According to hybrid DFT (HSE06), a Si4C3Ge(100) slab [Pmn21, #31] (8.0-Å-thick slab) has a computed energy gap of 0.84 eV. According to DFT (PBEsol), Ge substituting for Si in zircon-type ZrSiO4 (1/6 substitution) has a substitution energy of 3.79 eV. According to DFT (r2SCAN), a Tb5S7(010) slab [C2/m, #12] (terminated by Tb5S7 over Tb5S7) has an azimuthally averaged tensile surface stress of 0.7 N/m. At the DFT (r2SCAN) level, Ho2O2(SO4) [C2/c] shows a mean vibrational wavenumber of the Ho sublattice of 136 1/cm, a mean vibrational wavenumber of the S sublattice of 701 1/cm and a mean vibrational wavenumber of the O sublattice of 498 1/cm. According to r2SCAN+rVV10, Y(NO3)3 [P21/c, #14] has a mean Bader basin volume V_Bader of Y of 11.9 Å3, a mean Bader basin volume V_Bader of N of 5.7 Å3 and a mean Bader basin volume V_Bader of O of 14.3 Å3. At the DFT (r2SCAN) level, PdTi2S4 [C2/m] shows a wavelength of the dip in reflectivity of 480 nm and a reflectance at the dip minimum of 31 %. At the DFT (PBEsol) level, Cu2ThSb2 [P-3m1, #164] (keeping the Na2ThSb2 lattice) shows a frequency of the lowest Γ-point optical mode (negative values denote imaginary frequencies) of 95.00 1/cm. According to r2SCAN, for the best-conducting or the mean polarisation, LaGeBi [Cmcm, #63] (wavelength: 633, thickness: 10) (remark: above a zero of ε1 at 2.54 eV that is too damped to count) has a ħω_p of the lowest plasmon (most conductive polarisation or polarisation average) of 14.22 eV. At the DFT (r2SCAN) level, CuMg2Ta2O8 [C2/c, #15] shows a magnitude of m_s(Cu) with SOC of 0.71 Bohr magnetons and a total spin magnetization with SOC of 1.00 μB per formula unit. At the DFT (r2SCAN) level, the (11-20) surface of Mo2Fe3Si [P63/mmc] shows a non-dissociative NH3 adsorption energy with the r2SCAN functional of -1.00 eV. At the DFT (r2SCAN) level, the O 1s core level of Ba4Zr3TiO12 [P4/mmm, #123] (reference: IrO2, in space group 136) shows a BE relative to the VBM of 527.58 eV, a core-electron binding energy shift (ΔCEBE) of -2.42 eV, an initial-state contribution to the core-level shift of -3.74 eV and a final-state part of the XPS binding energy shift of 1.32 eV. According to r2SCAN+rVV10 with HSE06 band edges, rhombohedral Al2O3(0001) on a GaAs(111)B substrate has a valence band offset (film relative to the substrate) of -2.91 eV and a conduction band offset (film relative to the substrate) of 3.99 eV. As measured, the interface of GaAs with Al2O3 has a valence band offset of 3.67 eV (GaAs's edge is the higher, film, HR-XPS core-level) and a conduction band offset of 2.09 eV (Al2O3's edge is the higher, (100) face, ALD film on S-passivated n-GaAs, XPS and energy loss). At the DFT (r2SCAN) level, TiPtAl [P-62m, #189] shows a plasma frequency ω_p of 2.64 eV, a Fermi velocity v_F (rms) of 3.55 ×10⁵ m/s, a λ × ρ_0 of 26.6 ×10⁻¹⁶ Ω m², a ħω_p,min of 0.72 eV, a ħω_p (max) of 4.46 eV and a resistivity–mean free path product along the best axis of 9.37 ×10⁻¹⁶ Ω m². At the r2SCAN with HSE06 band edges level, Si vacancy in BaSi6ON8 [Imm2] (site 4d at 0 0.34 0.46) shows an unpaired-electron count n_unp at a net charge of -3 of 1 and an unpaired-electron count n_unp at a net charge of -4 of 0.00. At the DFT (r2SCAN) level, Mn3Si5 [P-4n2, #118] shows a heat of formation of -0.21 eV per atom. According to GLLB-SC, zincblende BeTe (uniaxially strained by +2.4% along [110], zero transverse strain) has a computed energy gap of 2.99 eV. As measured, unstrained BeTe (F-43m) has a band gap of 2.8 eV. At the r2SCAN+rVV10 with HSE06 band edges level, NbRh3(100)/Cu2ZnSnSe4(100) (remark: this method failed a lab check: a barrier's change between two metals on one substrate) shows an electron Schottky barrier of 0.22 eV and a hole Schottky barrier of 0.54 eV. According to r2SCAN+U+rVV10, CsDyMnBr6 [P312, #149] (remark: 4f levels left out) has an energy above the hull (EAH) of 45 meV per atom, a density of 3.97 g/cm^3 and a net magnetic moment excluding 4f moments of 5 μB per formula unit. At the hybrid DFT (HSE06) level, a vacant Ti site in Ba7SrTi8O24 [I4mm, #107] (multiplicity 8, Wyckoff letter c, fractional position 0.25, 0.25, 0.88) (remark: By its imaginary polar vibration the perfect crystal would distort at 0 K, and these numbers are for the undistorted form) shows an ε(+2/+1) − E_v of 0.38 eV, an E_c − ε(+2/+1) of 2.98 eV, an ε(-1/-4) − E_v of 0.99 eV and an E_c − ε(-1/-4) of 2.36 eV. At the DFT (r2SCAN) level, Sc3ZnAl3Si2 [P-62m] shows an ε_2^inter(0.5 eV) of 29, an ε_2^inter(0.75 eV) of 34, an ε_2^inter(1 eV) of 30, an ε_2^inter(1.25 eV) of 30, an ε_2^inter(1.5 eV) of 26 and an ε_2^inter(2 eV) of 24. According to DFT (r2SCAN), AgTaTeO6 [P-31c, #163] (for T = 600 K) has a median group velocity of heat-carrying phonons along the direction of highest thermal conductivity of 1.9 km/s and a median phonon lifetime (heat-carrying modes, κ_max direction) of 1.3 ps. At the r2SCAN+rVV10 level, BiInS3 [Pnma, #62] shows a heat of formation of -0.62 eV per atom. At the r2SCAN+U level, Na2CaPuCl8 [P2/m] shows an energy above the hull (EAH) of 34 meV per atom and a density of 3.00 g/cm^3. According to DFT (r2SCAN), Sr5Au5Zn2 [C2/m, #12] has an ε_2^inter(0.5 eV) of 70, an ε_2^inter(0.75 eV) of 46, an ε_2^inter(1 eV) of 34, an ε_2^inter(1.25 eV) of 23, an ε_2^inter(1.5 eV) of 16 and an ε_2^inter(2 eV) of 8.6.